At the SevenNet-0 (machine-learned potential) level, SiO2 (space group P6322) shows a volume of the unit cell of 195.2 Å³ and a number of formula units Z of 4.
According to r2SCAN, ZnPt4S5 (space group I-4m2) has a volume of the unit cell (Z = 2) of 377.0 Å³.
At the PBEsol level, Cd4MgZnS6 (space group P1) shows a volume of the unit cell of 280.5 Å³ and a number of atoms in the cell of 12.
At the r2SCAN level, MoSi2-type Ti2Zn (space group I4/mmm) shows a volume of the unit cell of 96.46 Å³ and a number of formula units Z of 2.
According to r2SCAN, Rh7Zn (space group Fm-3m) has a volume of the unit cell of 437.1 Å³, a number of atoms in the cell of 32 and a volume per atom of 13.66 Å³.
According to HSE06, orthorhombic BaTiO3 has a volume of the unit cell of 129.4 Å³ and a number of atoms in the cell of 10.
According to PET-OMat-S (machine-learned potential), CuPtPd4Au2 (space group I4/mmm) has a volume of the unit cell of 249.0 Å³ and a number of atoms in the cell of 16.
According to r2SCAN+U+rVV10, Co2MoO4(TeO3) (space group R3) has a volume of the unit cell (hexagonal axes, Z = 3) of 480.8 Å³.
At the LDA level, moschelite (HgI) (space group I4/mmm) shows a volume of the unit cell (8 atoms) of 256.8 Å³.
According to r2SCAN, Sr4ZnIn (space group P4/mmm) has a volume of the unit cell of 234.3 Å³ and a number of formula units Z of 1.
At the r2SCAN+rVV10 level, BaNiSn3 (space group Pm-3m) shows a volume of the unit cell of 133.2 Å³ and a number of atoms in the cell of 5.
At the PBE level, austenite (Fe) (remark: not the ground state) shows a volume of the unit cell (4 atoms) of 42.30 Å³ and a volume per atom of 10.57 Å³.